Calculated properties

DFT-PBEsol gives hexagonal C2WZr in P-6m2 a cell volume V of 46.04 Å³ and a number of atoms in the cell of 4.